DFT results

Q: What does harmonic phonons (r²SCAN+U, with PBEsol+U's Born charges) give for magnesium molybdenum oxide (MgMo2O5) (space group Cmcm, #63)?
A: The lowest optical phonon at Γ (negative if imaginary) by r2SCAN+U is 83 cm⁻¹, the mean phonon frequency by r2SCAN+U is 374 cm⁻¹, the zero-point energy by r2SCAN+U is 69.6 meV per atom, the top of the phonon spectrum by r2SCAN+U is 829 cm⁻¹ and the harmonic heat capacity per volume at 298 K by r2SCAN+U is 2.48 MJ/(m³·K).

Task: estimate the harmonic phonons (r²SCAN+U, with PBEsol+U's Born charges) result for MgMo2O4 (space group Fd-3m).
Answer: lowest optical phonon at Γ (negative if imaginary) by r2SCAN+U 128 cm⁻¹, highest phonon at Γ without the LO shift by r2SCAN+U 617 cm⁻¹, lowest phonon among the waves that double the cell (negative if imaginary) by r2SCAN+U 83 cm⁻¹, most imaginary phonon (negative, or 0 if there is none) by r2SCAN+U 0 cm⁻¹, top of the phonon spectrum by r2SCAN+U 657 cm⁻¹ and mean phonon frequency by r2SCAN+U 370 cm⁻¹